DFT results

DFT-PBEsol predicts that MnFe (Cmmm) (remark: doubtful) has a unit cell volume (12 atoms) of 125.0 Å³.
PET-OMAD-S (machine-learned potential) predicts that Hg1 S7 Se1 Zn7 (P3m1) has a volume of the conventional unit cell of 323.8 Å³, a number of atoms in the cell of 16 and a volume per atom of 20.24 Å³.
DFT-PBEsol gives Ir3 S2 Te4 (C2/m) a volume of the unit cell (18 atoms) of 378.5 Å³ and a volume per atom of 21.03 Å³.
DFT-HSE06 gives Al3 Pd1 Rh2 Zr3 (P-62m) a unit cell volume (Z = 1) of 154.7 Å³ and a volume per atom of 17.19 Å³.
DFT-r2SCAN predicts that Mg4 Se1 Te3 (R3m) has a volume of the conventional unit cell (hexagonal axes) of 763.5 Å³ and a number of formula units Z of 3.
DFT-r2SCAN gives YMn6Sn6 (P6/mmm) a cell volume (13 atoms) of 255.6 Å³.
r²SCAN+rVV10 predicts that Pm1 S4 Tb1 Tl2 (P2/m) has a cell volume of 212.5 Å³ and a number of formula units Z of 1.
r²SCAN+U predicts that Ca1 Mn1 Ni1 O5 (P-1) has a volume of the unit cell of 181.4 Å³, a number of atoms in the cell of 16 and a volume per atom of 11.34 Å³.
DFT-r2SCAN predicts that Cu2Al (P63/mmc) has a unit-cell volume of 74.34 Å³ and a number of formula units Z of 2.
DFT-r2SCAN predicts that Ba3 In4 Pd4 (I-43m) has a unit-cell volume of 593.3 Å³ and a number of formula units Z of 2.
rev-vdW-DF2 predicts that S4 Se2 Ti1 Zr2 (Cm) has a conventional cell volume of 399.4 Å³ and a number of atoms in the cell of 18.
r²SCAN+rVV10 predicts that Cu1 Ho2 K1 Se4 (Cmcm) has a unit cell volume of 795.2 Å³ and a number of atoms in the cell of 32.
r²SCAN+U gives MoO3 (P63) a volume of the conventional unit cell of 359.3 Å³, a number of formula units Z of 6 and a volume per atom of 14.97 Å³.
DFT-r2SCAN predicts that Al1 Gd2 Ni2 (Immm) has a conventional cell volume (10 atoms) of 189.3 Å³.
DFT-r2SCAN gives P2 Sc2 Zr1 (P4/mbm) a cell volume V (Z = 2) of 181.7 Å³.
r²SCAN+rVV10 predicts that InGeAsS (P63mc) has a unit-cell volume (8 atoms) of 201.1 Å³.
DFT-HSE06 gives Ag2 Au1 Pd9 (P-3m1) a conventional cell volume of 186.3 Å³, a number of atoms in the cell of 12 and a volume per atom of 15.53 Å³.
DFT-PBEsol gives SnGe2Se3 (P3m1) a unit-cell volume (Z = 1) of 139.1 Å³.
DFT-r2SCAN gives YPtAs (P63/mmc) a conventional cell volume (12 atoms) of 242.2 Å³.
PET-OMAD-S (machine-learned potential) predicts that Ge1 La1 Li1 P2 (Pmmm) has a cell volume (5 atoms) of 93.43 Å³.
rigid-ion Morse (force field) gives MgCu2SiO4 (P-3m1) a unit-cell volume (Z = 1) of 87.87 Å³ and a volume per atom of 10.98 Å³.
DFT-r2SCAN predicts that B2 Cs1 Hf1 O9 Rb1 W1 (P2_1) has a unit cell volume (Z = 2) of 545.1 Å³ and a volume per atom of 18.17 Å³.
DFT-r2SCAN predicts that RbPuF5 (C2/c) has a unit cell volume of 673.4 Å³ and a number of atoms in the cell of 28.
PBE+D3 predicts that CdCl2-type nickel chloride (remark: D3 may have made this false) has a unit-cell volume (hexagonal axes, 9 atoms) of 176.1 Å³.
PET-OMat-S (machine-learned potential) gives Co3 Fe1 Mn4 (P4/mmm) a volume of the unit cell (8 atoms) of 91.23 Å³ and a volume per atom of 11.40 Å³.
r²SCAN-L gives β-thorium disilicide a unit cell volume (Z = 1) of 61.29 Å³ and a volume per atom of 20.43 Å³.
r²SCAN+rVV10 predicts that Cr1 Li1 Te3 V1 (P-31m) has a unit-cell volume (Z = 2) of 270.4 Å³ and a volume per atom of 22.53 Å³.
PBE+U gives MnVO3 (Cmcm) a volume of the unit cell of 307.6 Å³ and a number of formula units Z of 4.
DFT-PBE predicts that Ga1 In1 Mg1 O4 (R3m) has a unit cell volume (hexagonal axes, 21 atoms) of 258.3 Å³ and a volume per atom of 12.30 Å³.
MACE-MPA-0 (machine-learned potential) gives Cl2 I1 Na1 (C2/c) a cell volume V (Z = 4) of 540.9 Å³.
PET-OMAD-S (machine-learned potential) predicts that Cs2 K1 Rb1 Se4 Te2 (Cm) has a unit cell volume of 687.8 Å³ and a number of formula units Z of 2.
DFT-r2SCAN gives Cu2TiAl (Fm-3m) a cell volume (16 atoms) of 213.9 Å³ and a volume per atom of 13.37 Å³.